First-principles data

Co2WSi2 (space group Fmmm) was studied in r2SCAN+rVV10, where its volume of the conventional unit cell equals 240.8 Å³ and its number of atoms in the cell equals 20.
Cd2Nb2O7 (space group C2/m) was studied in HSE06, where its volume of the conventional unit cell equals 341.7 Å³ and its number of formula units Z equals 2.
HfCuSi (space group Pnma) was studied in r2SCAN, where its volume of the conventional unit cell (Z = 4) equals 179.8 Å³ and its volume per atom equals 14.98 Å³.
Within r2SCAN, NaCl-type terbium mononitride is found to have a volume of the conventional unit cell of 117.6 Å³, a number of atoms in the cell of 8 and a volume per atom of 14.70 Å³.
cuprous sulfide (Cu₂S) (space group No. 63) was studied in PBE, where its volume of the conventional unit cell equals 202.8 Å³, its number of atoms in the cell equals 12 and its volume per atom equals 16.90 Å³.
Rb2NiP2 (space group Cmcm) was studied in r2SCAN, where its volume of the conventional unit cell (Z = 4) equals 555.4 Å³.
Within r2SCAN, MgTe (space group F-43m) is found to have a volume of the conventional unit cell (Z = 4) of 269.6 Å³.
Within PET-OMat-S (machine-learned potential), PtNiGe (space group Pmn21) is found to have a volume of the conventional unit cell of 172.8 Å³ and a number of atoms in the cell of 12.
potassium hexafluoroiridate(IV) (K₂IrF₆) (space group No. 164) was studied in MACE-MPA-0 (machine-learned potential), where its volume of the conventional unit cell (Z = 1) equals 147.1 Å³.
Within HSE06, NaAuC₂ (space group No. 123) is found to have a volume of the conventional unit cell (Z = 1) of 75.13 Å³.
Within PBEsol, YHg (space group No. 221) is found to have a volume of the conventional unit cell of 49.29 Å³ and a number of formula units Z of 1.
Within r2SCAN, half-Heusler hafnium nickel tin is found to have a volume of the conventional unit cell (Z = 4) of 224.4 Å³.
Within r2SCAN, Ca₆S₅Se (space group No. 12) is found to have a volume of the conventional unit cell (24 atoms) of 566.3 Å³ and a volume per atom of 23.60 Å³.
Within SevenNet-l3i5 (machine-learned potential), MnPtSe₂ (space group No. 164) is found to have a volume of the conventional unit cell (Z = 1) of 79.09 Å³.
Within r2SCAN+rVV10, Sc₄GeTe₃ (space group No. 65) is found to have a volume of the conventional unit cell (Z = 2) of 387.8 Å³ and a volume per atom of 24.24 Å³.
Within PBEsol, Ge₃C (space group No. 156) is found to have a volume of the conventional unit cell (8 atoms) of 137.2 Å³ and a volume per atom of 17.16 Å³.
K2CeCu2S4 (space group C2/m) was studied in PBEsol, where its volume of the conventional unit cell (Z = 2) equals 391.8 Å³.
Within MACE-MPA-0 (machine-learned potential), SrGe₂Sb₂ (space group No. 166) is found to have a volume of the conventional unit cell (hexagonal axes, Z = 3) of 441.0 Å³.
Within r2SCAN, monoclinic calcium pyroniobate is found to have a volume of the conventional unit cell (Z = 4) of 559.6 Å³.
Within r2SCAN+D4, LiAuI₄ (space group No. 14) is found to have a volume of the conventional unit cell (Z = 2) of 407.5 Å³ and a volume per atom of 33.96 Å³.
Within r2SCAN+rVV10, TlNpSe₂F (space group No. 11) is found to have a volume of the conventional unit cell of 278.6 Å³, a number of formula units Z of 2 and a volume per atom of 27.86 Å³.
Within HSE06, La₃BiO₇ (space group No. 63) is found to have a volume of the conventional unit cell of 696.5 Å³ and a number of atoms in the cell of 44.
ZnIn2SiAs4 (space group I-42m) was studied in r2SCAN, where its volume of the conventional unit cell (16 atoms) equals 397.1 Å³.
Within N12, YScAl₆ (space group No. 123) is found to have a volume of the conventional unit cell of 146.0 Å³ and a number of formula units Z of 1.
CsAgC₂ (space group No. 131) was studied in AM05, where its volume of the conventional unit cell equals 247.3 Å³ and its number of atoms in the cell equals 8.
Within HSE06, In₂GaP₂As (space group No. 8) is found to have a volume of the conventional unit cell of 296.0 Å³ and a number of atoms in the cell of 12.
Within r2SCAN, Y₂Co₂Ag (space group No. 127) is found to have a volume of the conventional unit cell (10 atoms) of 197.6 Å³.
Within r2SCAN, Sr₄Zr₃Ti₃O₁₆ (space group No. 119) is found to have a volume of the conventional unit cell of 671.3 Å³ and a number of formula units Z of 2.
pseudobrookite magnesium dititanate was studied in r2SCAN, where its volume of the conventional unit cell (32 atoms) equals 363.1 Å³.
Pt₃SSe₃Te₂ (space group No. 156) was studied in HSE06+D3(BJ) (remark: doubtful: it relaxed to a cell whose proportions differ from the given one's by over 8%), where its volume of the conventional unit cell equals 179.1 Å³ and its number of formula units Z equals 1.
Within r2SCAN+rVV10, RaThO₃ (space group No. 221) is found to have a volume of the conventional unit cell of 96.20 Å³ and a number of atoms in the cell of 5.
Within PBEsol, ordered Zr₀.₅Ti₀.₅N (space group No. 166) is found to have a volume of the conventional unit cell (hexagonal axes) of 126.8 Å³, a number of atoms in the cell of 12 and a volume per atom of 10.57 Å³.